DFT results

r2SCAN gives SnMgF6 in Fm-3m (at 4 GPa) a total (electronic + ionic) dielectric constant of 4.5. r2SCAN gives HfLiRbF6 in P312 a total (electronic + ionic) dielectric constant of 5.6. LDA gives CaO2 in Pa-3 a total (electronic + ionic) dielectric constant of 10.4. r2SCAN and r2SCAN+rVV10 gives AgTlI2 in I4/mcm a total (electronic + ionic) dielectric constant of 17.1. r2SCAN gives RbVO2(SO4)·3H2O in P2_1 a total (electronic + ionic) dielectric constant of 6.2. PBEsol gives Ga3AlN4 in Pmm2 a total (electronic + ionic) dielectric constant of 9.9. r2SCAN and HSE06 predicts that VCu3O6 in Cmc2_1 has a total (electronic + ionic) dielectric constant of 11.3. r2SCAN and r2SCAN+rVV10 gives SrBaTe2 in R-3m a total (electronic + ionic) dielectric constant of 10.7. PBEsol predicts that Cs2TiBr5I in I4mm (-0.5% biaxial strain in the (110) plane) (remark: doubtful) has a total (electronic + ionic) dielectric constant of 8.9. r2SCAN+U and HSE06 gives MnBaTeO6 in P312 a total (electronic + ionic) dielectric constant of 10.6. PBEsol+D3(BJ)-ATM predicts that GaIrHfMg in F-43m (remark: doubtful) has a total (electronic + ionic) dielectric constant of 32.2. r2SCAN gives gasparite-(La) (LaAsO4) a total (electronic + ionic) dielectric constant of 13.3.